First-principles data

[r²SCAN+rVV10] Sc6FeAs2 in P-62m: cell volume V (Z = 1) = 177.9 Å³
[MACE-MPA-0 (machine-learned potential)] La4AuGa in P4/mmm: volume of the unit cell (6 atoms) = 184.6 Å³, volume per atom = 30.76 Å³
[PBE+U] GdTiSb3 in Pbcm: cell volume V (20 atoms) = 507.8 Å³
[r²SCAN+rVV10] MgMo3Co4Ge4 in P-43m: unit cell volume (Z = 1) = 174.8 Å³
[r²SCAN] CaCu4Ag8 in I4/mmm: unit cell volume (Z = 2) = 432.1 Å³
[SevenNet-l3i5 (machine-learned potential)] HfMoN2 in P-3m1: unit cell volume (Z = 1) = 44.96 Å³
[r²SCAN] HoTa2N4 in Cmcm: unit cell volume = 324.2 Å³, number of formula units Z = 4
[r²SCAN] MgHgTe2 in P-4m2: cell volume V = 138.4 Å³, number of atoms in the cell = 4
[MACE-MPA-0 (machine-learned potential)] PbB2Se4 in I422: unit cell volume = 327.6 Å³, number of formula units Z = 2
[HSE06] Zr6PdBi2 in P-62m: unit cell volume (9 atoms) = 202.6 Å³
[HSE06] LiNbRhIn in F-43m: volume of the unit cell = 248.2 Å³, number of atoms in the cell = 16
[r²SCAN] LaSeS in I4/mmm: cell volume = 290.6 Å³, number of formula units Z = 4
[r²SCAN] CeBeSi2 in Cmcm: unit cell volume = 273.8 Å³, number of atoms in the cell = 16
[r²SCAN+D3(BJ)] YHS2 in Pmn2_1: conventional cell volume (Z = 2) = 170.9 Å³, volume per atom = 21.36 Å³
[PBEsol] Mg4AuGa in I422: cell volume V = 238.5 Å³, number of formula units Z = 2, volume per atom = 19.88 Å³
[PBEsol] TaCo3 in R-3m: cell volume V (hexagonal axes) = 415.0 Å³, number of formula units Z = 9
[SevenNet-0 (machine-learned potential)] CaHgSn in P6_3/mmc (remark: doubtful: it relaxed to a cell whose proportions differ from the given one's by over 8%): unit cell volume (6 atoms) = 161.6 Å³, volume per atom = 26.93 Å³
[HSEsol] Tl3InCl6 in C2/m: volume of the conventional unit cell = 609.2 Å³, number of formula units Z = 2
[r²SCAN] Rh3Te4 in C2/m: volume of the conventional unit cell (14 atoms) = 310.9 Å³
[PET-OMAD-S+D3(BJ) (machine-learned potential)] Ga4NPAs2 in Fmm2: volume of the unit cell (Z = 4) = 580.9 Å³
[PBEsol] V2RuNi3 in P4/mmm: cell volume V (6 atoms) = 69.80 Å³
[SevenNet-0+D3(BJ) (machine-learned potential)] BaSrTi2O6 in Amm2: volume of the unit cell (20 atoms) = 251.4 Å³, volume per atom = 12.57 Å³
[r²SCAN] YHf44B90 in Cmmm: unit cell volume = 2678 Å³, number of formula units Z = 2
[WC] NaRhF6 in R-3: unit cell volume (hexagonal axes, Z = 3) = 346.9 Å³
[r²SCAN] HgRhF6 in R-3: unit-cell volume (hexagonal axes, 24 atoms) = 336.0 Å³, volume per atom = 14.00 Å³
[r²SCAN] Ba3Pb2O7 in P4_2/mnm: unit cell volume (48 atoms) = 813.6 Å³
[SevenNet-l3i5+D3(BJ) (machine-learned potential)] NbRhPb in F-43m: unit cell volume = 242.6 Å³, number of formula units Z = 4, volume per atom = 20.22 Å³
[r²SCAN] Be3Ga8GeSi2B2As16 in P-4: volume of the unit cell = 643.8 Å³, number of atoms in the cell = 32, volume per atom = 20.12 Å³
[Stillinger-Weber (force field)] Cd6SeSTe4 in P3: unit cell volume (12 atoms) = 374.6 Å³
[PET-OMAD-S (machine-learned potential)] Ta2CSi in R-3m: unit-cell volume (hexagonal axes) = 164.9 Å³, number of atoms in the cell = 12
[r²SCAN] NpP2ClO8 in C2/m: unit-cell volume (24 atoms) = 401.3 Å³, volume per atom = 16.72 Å³
[PBEsol+D3(BJ)] Ga2Al4P3As3 in P3m1: unit cell volume = 256.5 Å³, number of formula units Z = 1